Calculated properties

When TlCuFe2O4 (Fmm2) is calculated with r2SCAN+rVV10, the total magnetic moment per formula unit is 0.00 μB.

We ran HSEsol on Cd4BeTe5 (I-4) and found that its total magnetic moment per formula unit is 0.00 μB.

We ran DFT (r2SCAN) on LaFe2Ga3 (Cmcm) and found that its total magnetic moment per formula unit is 0.00 μB.

When ReTe2 (P-3m1) is calculated with DFT (LDA) (remark: another spin order may be lower), the total magnetic moment per formula unit is 0.97 μB.